| compound | space group | system | functional | remark | result |
|---|---|---|---|---|---|
| copper tin fluoride (CuSnF6) | C2/c | - | HSE06 hybrid DFT | - | max abs(m) in Cu atomic spheres 0.85 μ_B |
| TiWCo9Cu | R3m | - | EAM (force field) | - | lowest zone-center optical phonon frequency (negative if imaginary) 67.07 cm-1 |
| CrFe2Ir intermetallic | I4/mmm | - | r2SCAN meta-GGA | - | Cr 3d PDOS per atom integrated over occupied states 5.0; occupied Cr 3d band center relative to the Fermi level -2.41 eV; Fe 3d PDOS per atom integrated over occupied states 6.6; occupied Fe 3d band center relative to the Fermi level -3.06 eV; Ir 5d PDOS per atom integrated over occupied states 8.1; occupied Ir 5d band center relative to the Fermi level -3.20 eV |
| Ti3Ag intermetallic | P4/nmm | - | r2SCAN meta-GGA | - | spin polarization of the current (negative for minority spin) 0.00 %; lowest Drude plasma frequency in any crystal direction 2.83 eV; largest principal plasma frequency 3.93 eV; ρλ product 12.3 10⁻¹⁶ Ω m²; resistivity–mean free path product along the most favorable axis 10.3 10⁻¹⁶ Ω m²; (ρλ)_max (worst axis) 20.3 10⁻¹⁶ Ω m² |
| potassium gold iodide (KAuI4) | P21/c | - | r2SCAN+rVV10 shifted to the HSE06 gap | - | long-wavelength index of refraction 2.75; high-frequency dielectric constant ε_∞ 7.54; n(589 nm) 3.02; birefringence Δn at long wavelengths 0.504; birefringence (λ = 589 nm) 2.004; direct-transition absorption onset at α = 1 × 10⁴ cm⁻¹ 1.18 eV |
| CuMgSiO4 | Imma | - | HSE06 hybrid DFT | - | computed VBM–CBM gap 2.87 eV |
| cesium actinium plutonium oxide (Cs2AcPu2O7) | P1 | - | r2SCAN shifted to the HSE06 gap | - | computed absorption edge offset above E_g 0.32 eV; direct-transition absorption onset at α = 10 × 10⁴ cm⁻¹ 3.28 eV; direct absorption coefficient at 589 nm 0.00 per μm; ideal PCE at 0.5 μm absorber thickness (direct transitions only) 9.0 % |
| TaW3Mo intermetallic | Fmm2 | - | r2SCAN meta-GGA | - | cell volume per atom 16.2 Å3/atom |
| barium tin sulfide (BaSnS3) | Pnma | N substitutional on S, site 4c at 0.47 0.25 0.1 | r2SCAN+rVV10 with HSE06 band edges | further charges may be stable | transition level (+/-) above E_v 0.79 eV; transition level (+/-) below E_c 0.90 eV |
| Ruddlesden-Popper ZrBa2O4 | I4/mmm | - | r2SCAN meta-GGA | - | lowest zone-center optical phonon frequency (negative if imaginary) 82.54 cm-1; average high-frequency dielectric constant 4.152; direction-averaged n(0) 2.038; double refraction (n_e − n_o) 0.032 |
| ZrOSe | P213 | - | r2SCAN meta-GGA | - | position of the strongest Raman peak 145 cm-1; % of total integrated Raman intensity in the dominant peak 33; scattering efficiency of the strongest Raman line 1100 ×10⁻⁹ per cm per sr; Raman efficiency summed over all modes 3500 ×10⁻⁹ per cm per sr; Tr(ε_∞)/3 8.21 |
| zinc iron selenide (Zn4FeSe5) | R3m | - | r2SCAN meta-GGA | - | paramagnetic Curie–Weiss temperature -483 K |
| Al0.57Zn0.37Si0.06O1.345 glass | - | - | r2SCAN+rVV10 | a learned potential made the glass | harmonic specific heat at 500 K 0.794 J/g·K; harmonic specific heat at 600 K 0.831 J/g·K |
| V3W6Mo intermetallic | P-1 | - | r2SCAN meta-GGA | - | formation energy from the elements -0.08 eV atom⁻¹ |
| TaAs2 (10-1) on top of Ag2SiO3 (001) | - | - | r2SCAN+rVV10 | - | shortest interatomic distance across the interface 1.98 angstrom; interfacial dipole 0.94 eV |
| Si0.4N0.4O0.2 glass | - | Fe substitutional on Si | HSE06 hybrid DFT | this method missed its lab check in oxides; a learned potential made the glass; only 2 of 6 sites gave a value | SD of vertical charge transition level from E_VBM across defect sites (q: +1 → 0) 0.04 eV |
| Ba2Cu7As6O24 | P-1 | - | r2SCAN meta-GGA | - | saturation magnetization 0.023 T |
| BaY6Si3B6O24F2 | P3m1 | - | r2SCAN meta-GGA | - | constant-volume specific heat capacity at 298 K 0.533 J/g·K |
| 2H delafossite AlAgO2 | - | O interstitial | r2SCAN with HSE06 band edges | - | lattice relaxation energy for electron capture by the +1 charge state 0.37 eV; mean phonon energy E_ph for capture of an electron by the +1 charge state 68 meV; lower limit on the Huang–Rhys factor for electron capture by a center of charge +1 5.4 |
| SrPtZn | P-6m2 | Ni substituting for Zn, 1 in 8 | r2SCAN meta-GGA | - | electronic DOS in a window of about ±0.4 eV centered on the Fermi energy 0.440 states/eV per atom |
| ferroelectric orthorhombic HfO2 | - | neutral O monovacancy, site 4a at 0.23 0.96 0.75, O-rich | r2SCAN meta-GGA | - | unrelaxed defect formation energy 6.69 eV; net magnetic moment change Δμ 0.0 μ_B |
| vanadium tungsten oxide (VW3O8) | Pmmm | - | r2SCAN meta-GGA | - | cell volume per atom 10.9 Å3/atom |
| iron hafnium telluride (FeHf8Te6) | Pmmn | - | r2SCAN meta-GGA | - | second-order elastic constant C11 118 GPa; second-order elastic constant C12 49.9 GPa; second-order elastic constant C13 27.1 GPa; second-order elastic constant C22 135 GPa; second-order elastic constant C23 32.7 GPa; second-order elastic constant C33 121 GPa |
| silver scandium sulfide (AgScS2) | R3m | - | r2SCAN meta-GGA | - | density-of-states mass of conduction electrons 3.9 m_0; effective density of states in the conduction band at 300 K 1.9e+20 cm⁻³; CB1–CB2 separation 1.36 eV; effective mass of holes 0.89 m_0; density-of-states mass m_d* for holes 4.1 m_0; effective density of states at the valence band edge at 300 K 2.1e+20 cm⁻³ |